Simulation summary

At the r2SCAN+rVV10 level, Pt2Pd3Si4 in P3m1 (lattice parameters set to Pt2Ni3Si4 values) shows a density of states within about 0.2 eV of the Fermi energy of 0.357 states/eV per atom. At the r2SCAN with HSE06 band edges level, the point defect N_i in ZnInGaO4 in R3m (growth conditions most conducive to defect formation) (remark: further charges may be stable) shows a formation energy for EF in the middle of the band gap of 4.52 eV. According to DFT (r2SCAN), MgCuAl2 in Cmcm has a r2SCAN plasma frequency of 6.54 eV, a line resistivity at 8 nm linewidth and 300 K (square cross-section, r2SCAN) of 15.0 uOhm cm, a phonon-limited resistivity at 77 K from the Ziman formula (r2SCAN) of 0.65 uOhm cm, a Drude mean free time of electrons at room temperature from the r2SCAN functional of 18.2 fs, a r2SCAN phonon-limited TCR at room temperature of 0.395 % per K and a maximum-to-minimum directional resistivity ratio of 1.69. At the r2SCAN with the coupling to phonons level, ZrTi3N4 in Cmmm (spin-orbit: if heavy) shows a γ (r2SCAN, with SOC correction if any) of 14.01 mJ/(mol K²).